DFT results

rhombohedral MgWC₂(10-14) slab in R-3m; DFT (r2SCAN); work function: 4.12 eV
tetragonal Ba₂AgS₂I₂ in I4/mmm; r2SCAN+rVV10; field gradient Vzz (S): 16.2 ×10²¹ V/m²; field gradient's asymmetry (S): 0.07; quadrupole coupling size (S): 27.3 MHz; highest NQR line (S): 13.6 MHz; field gradient Vzz (I): -1.07 ×10²¹ V/m²; field gradient's asymmetry (I): 0.00
HfO2 in Pca21, Mg on Hf's site next to Ta on Hf's site; DFT (r2SCAN) (remark: some electrons of Mg_Hf–Ta_Hf(-7) may be the host's own; Mg_Hf–Ta_Hf(-7) may not be converged; some electrons of Ta_Hf(-5) may be the host's own; Ta_Hf(-5) may not be converged); binding energy (positive if they attract) (Mg_Hf(-2) + Ta_Hf(-5) → Mg_Hf–Ta_Hf(-7)): -1.33 eV
orthorhombic ordered Ac₂Se₀.₅S₂.₅ in Immm; r2SCAN+rVV10; formation energy: -2.42 eV/atom
trigonal molybdenum hemicarbide in P-31m; DFT (r2SCAN); superconducting temperature at other mu star (0.10): 18 K; superconducting temperature at other mu star (0.16): 13 K
SnFBr in C2/m, at 4 GPa; DFT (LDA); volume: 18.7 Å³/atom
monoclinic Zr₃RuSi₃ in C2/m; DFT (PBEsol); density of states within about 0.4 eV of the Fermi level: 0.495 states/eV per atom
orthorhombic TiNb₂P in Cmcm; DFT (r2SCAN); quadrupole coupling size (Nb): 29.5 MHz; highest NQR line (Nb): 4.58 MHz; field gradient Vzz (P): 2.06 ×10²¹ V/m²; field gradient's asymmetry (P): 0.05
HfSn3Zr4N2 in Fmmm; MACE-MPA-0 (machine-learned potential); lowest optical phonon at the zone centre (negative if imaginary): -79.78 cm⁻¹
orthorhombic La₃Ir₃Si₇ in Amm2; DFT (r2SCAN); permittivity at 633 nm (ε1): -2.4; permittivity at 633 nm (ε2): 17
monoclinic Rb₃Ce₂HfSe₆ in C2/m; r2SCAN+rVV10; sizes of spin moments (with spin-orbit coupling, Ce): 1.09 μB; sizes of spin moments (with spin-orbit coupling, Hf): 0.17 μB
trigonal lithium hexafluorobismuthate in P-3; HSE06+D3; calculated band gap: 2.59 eV
monoclinic K₂LiTe₂ in C2/m; r2SCAN+rVV10; energy above hull: 63 meV/atom; cohesive energy: 2.79 eV/atom; density: 3.30 g/cm³; formation energy with spin-orbit coupling: -1.093 eV/atom
tetragonal YTiP in P4/nmm; DFT (r2SCAN); permittivity at 633 nm (ε1): 2.5; permittivity at 633 nm (ε2): 13
Sb4O4BrF3 in P21/m; r2SCAN+rVV10; density: 5.18 g/cm³; energy above competing phases: 15 meV/atom; cohesive energy: 3.96 eV/atom
tetragonal Ti₂Ni₄GaAl in P4/mmm; DFT (r2SCAN); plasma frequency: 4.08 eV; rms Fermi velocity: 3.09 ×10⁵ m/s; resistivity times mean free path: 9.66 ×10⁻¹⁶ Ω m²; lowest plasma frequency: 4.06 eV; highest plasma frequency: 4.10 eV; resistivity times mean free path along best axis: 9.65 ×10⁻¹⁶ Ω m²
calcite-type scandium orthoborate(10-14) slab in R-3c, O termination above ScBO, from the bulk band edges; DFT (r2SCAN); surface ionization energy: 7.57 eV
hexagonal PrCuPb in P6₃/mmc; DFT (r2SCAN); permittivity at 633 nm (ε2): 14
ScPd3Au3 in R-3; DFT (r2SCAN); interband ε2 (0.5 eV): 96; interband ε2 (0.75 eV): 41; interband ε2 (1 eV): 28; interband ε2 (1.25 eV): 26; interband ε2 (1.5 eV): 26; interband ε2 (2 eV): 21
Bi3GaS6 in Cmc21, S on Ga's site, in the growth that favours it most; r2SCAN+rVV10 with HSE06 band edges; formation energy with Fermi level at valence band top (charge +3): -1.83 eV; formation energy with Fermi level at valence band top (charge +1): 0.10 eV; formation energy with Fermi level at valence band top (charge 0): 1.37 eV; formation energy with Fermi level at valence band top (charge -1): 2.28 eV
monoclinic Li₂AcAlSe₃S in Cm; DFT (PBEsol) (remark: without LO-TO splitting); highest zone-center phonon: 424 cm-1
orthorhombic K₂Pd₃NpS₆ in Fmmm; DFT (r2SCAN); energy above hull: 0.0 meV/atom; cohesive energy: 4.14 eV/atom; density: 4.75 g/cm³; formation energy with spin-orbit coupling: -1.132 eV/atom
monoclinic Mg₃Ga₈ in C2/m; DFT (r2SCAN); width of hyperbolic range: 0.00 eV; mean interband ε2 from 800 to 2500 nm: 80
interface of In₀.₃₇₅Al₀.₃₇₅Ga₀.₂₅As₀.₀₆₂₅P₀.₈₁₂₅Sb₀.₁₂₅ with InP (substrate: InP(001)); HSE06 with spin–orbit coupling; electron barrier from the first layer into the second: -0.400 eV; hole barrier from the first layer into the second: 0.361 eV; calculated first layer's gap: 1.42 eV; calculated second layer's gap: 1.38 eV